| compound | symmetry | case | theory | remark | result |
|---|---|---|---|---|---|
| NaCrSeS | #160 | - | r²SCAN | - | rms displacement at 298 K (S, c) 0.088 Å; rms displacement at 298 K (S, perpendicular to c) 0.083 Å |
| rock salt MgS | - | - | HSE06 | doubtful: it includes the strain energy of another functional's geometry | energy relative to the P3m1 structure -17.99 meV/atom |
| Ga4AlN3P2 | #5 | (100) slab, thickness t = 11.5 Å | HISS | - | surface electron affinity 4.62 eV |
| CaAl2Ge2 | #164 | same cell size and shape as YAl2Ge2 | HSE06 | - | theoretical band gap 0.00 eV |